## A-La2O3, complex formed by hafnium at the lanthanum position and an oxygen vacancy
HSE06 results
remark: a level of Hf_La(0) may be missing
binding energy (positive if they attract) (between neutral defects): 0.03 eV

## CuFeSc2O5 [P-6m2]
r²SCAN+U results
largest atomic moment: 3.79 μB
magnetisation: 0.00 T
lead of parallel spins over the best other order: -234 meV per magnetic atom

## MgGeO3 ilmenite, temperature: 300
HSE06 results
lattice thermal conductivity along c at 300 K by the Boltzmann equation in HSE06: 13.89 W/(m K)
rise in the lattice thermal conductivity in HSE06 at 300 K with one isotope of each element: 2.7 %

## wurtzite AlN [P63mc], complex formed by oxygen at the nitrogen position and a nitrogen vacancy
PBE0 results
remark: O_N–v_N(+4) may not be converged
binding energy (positive if they attract) (O_N(+1) + v_N(+3) → O_N–v_N(+4)): -1.35 eV

## rhombohedral BaTiO3(11-20) covered by GaP(110)
r²SCAN+rVV10 results
work of separation: 1.25 J/m²
shortest distance across: 1.97 Å
interface dipole: 2.18 eV

## Fe3Cu [I4/mmm]
HSE06 results
lowest optical phonon at the zone centre (negative if imaginary): 161.0 cm⁻¹

## amorphous Si49Y42Al9 oxynitride with 10% N
a learned potential results
density: 3.737 g/cm³
number density: 75.069 atoms/nm³
mean coordination of the cations: 5.120

## Sr6Cr2RuO12 [P-1]
r²SCAN+U results
shear modulus: 79.8 GPa
Young's modulus: 200 GPa
Poisson ratio: 0.25
density: 5.49 g/cm³
hydrostatic bulk modulus: 136 GPa
universal anisotropy index: 0.07

## TcP3 (201) [Pnma], outermost layer P, subsurface P, P and P
r2SCAN results
work function: 4.94 eV

## Li3LaTe3 [R-3], at a temperature of 300 K
r²SCAN+rVV10 results
lattice thermal conductivity (a): 2.5 W/(m K)
lattice thermal conductivity (b): 2.5 W/(m K)
lattice thermal conductivity (c): 3.1 W/(m K)

## BaSnO3 [Pnma]
MACE-MPA-0 (machine-learned potential) results
formation energy: -2.23 eV per atom

## Ba3Ga2Al3 [P63/mmc]
r2SCAN results
shear modulus: 23.4 GPa
Young's modulus: 58.3 GPa
Poisson ratio: 0.25
density: 4.66 g/cm³
hydrostatic bulk modulus: 38.6 GPa
universal anisotropy index: 0.24

## Al2PSb [R3m], at 1 GPa
PET-MAD-S 1.6+D3(BJ) (machine-learned potential) results
mean lattice thermal conductivity at 300 K: 34.39 W/(m K)
lattice thermal conductivity across the c axis at 300 K: 37.05 W/(m K)
lattice thermal conductivity along the c axis at 300 K: 29.07 W/(m K)
mean lattice thermal conductivity at 300 K with a single isotope of each element: 35.01 W/(m K)

## Mo2N (001) [Pmmn], outermost layer N, subsurface Mo
r2SCAN results
outer atoms move out from slab middle (N): -0.11 Å

## Cs5H4Br [C2/m]
HSE06 results
theoretical least direct gap: 3.86 eV
theoretical band gap with spin-orbit coupling: 3.86 eV

## InGaPSb [Pmm2]
HSE06 results
theoretical smallest direct gap: 0.544 eV